DFT results

crystal	symmetry	functional	result
Pb2SeSO6	Pm	GGA-PBEsol	unit cell volume (10 atoms) 150.2 Å³
Hf3O8Ti	Immm	MACE-MPA-0 (machine-learned potential)	unit cell volume 293.1 Å³; number of formula units Z 2
RbInGeTe4	I-4	r2SCAN meta-GGA	unit cell volume 569.7 Å³; number of formula units Z 2
As4BeSn2Zn	I-42m	MACE-MPA-0 (machine-learned potential)	unit cell volume (Z = 2) 390.6 Å³; volume per atom 24.41 Å³
Ca3NP	R-3	optB88-vdW	unit cell volume (hexagonal axes, Z = 6) 677.4 Å³
Co7Fe3	P3m1	PET-OMat-S (machine-learned potential)	unit cell volume (10 atoms) 107.8 Å³
Hg2KMo2NbSe4Te2	Cmcm	r2SCAN+rVV10	unit cell volume (48 atoms) 1164 Å³
C4V4Zr	I4/m	GGA-PBEsol	unit cell volume (Z = 2) 189.0 Å³; volume per atom 10.50 Å³
Nb3W5	Pmm2	GGA-PBEsol	unit cell volume (Z = 1) 132.5 Å³
NHCl4	P-1	r2SCAN+D4	unit cell volume 270.1 Å³; number of atoms in the cell 12
antiperovskite BiMg3N	-	r2SCAN meta-GGA	unit cell volume 84.95 Å³; number of formula units Z 1
InPdPtSc	F-43m	HSE06 hybrid DFT	unit cell volume 279.8 Å³; number of formula units Z 4; volume per atom 17.49 Å³
RuTa4	R-3m	r2SCAN meta-GGA	unit cell volume (hexagonal axes, 15 atoms) 254.1 Å³; volume per atom 16.94 Å³
Be2Hf	P6/mmm	r2SCAN meta-GGA	unit cell volume 39.18 Å³; number of atoms in the cell 3
CoNi6Ti	P4/mmm	DFT-LDA	unit cell volume 83.94 Å³; number of formula units Z 1; volume per atom 10.49 Å³
Be2In2O7Si2	Pc	r2SCAN meta-GGA	unit cell volume (Z = 2) 385.3 Å³; volume per atom 14.82 Å³